[r2SCAN shifted to the HSE06 gap] Fr2LiF3 [C2/m]: zero-frequency electronic refractive index = 1.57, optical permittivity ε_opt = 2.45, n at 589 nm = 1.58, static electronic birefringence = 0.011, birefringence at 589 nm = 0.011, Abbe's number = 74
[r2SCAN shifted to the HSE06 gap] TiCrFeAl [F-43m, cubic]: zero-frequency electronic refractive index = 4.33, optical permittivity ε_opt = 18.8, n at 589 nm = 5.95, direct-transition absorption onset at α = 1 × 10⁴ cm⁻¹ = 2.02 eV, calculated offset of the absorption onset above the band gap = 0.68 eV, direct-transition absorption onset at α = 10 × 10⁴ cm⁻¹ = 2.15 eV
[r2SCAN+rVV10 shifted to the HSE06 gap] Cu2ZrS3 [P2_1/m, monoclinic]: zero-frequency electronic refractive index = 2.90, optical permittivity ε_opt = 8.44, n at 589 nm = 3.49, static electronic birefringence = 0.528, birefringence at 589 nm = 0.651, direct-transition absorption onset at α = 1 × 10⁴ cm⁻¹ = 1.42 eV
[r2SCAN+rVV10 shifted to the HSE06 gap] Cs2PdAs2 [Cmcm]: zero-frequency electronic refractive index = 2.73, optical permittivity ε_opt = 7.45, n at 589 nm = 4.08, static electronic birefringence = 0.274, birefringence at 589 nm = 1.750, direct-transition absorption onset at α = 1 × 10⁴ cm⁻¹ = 2.01 eV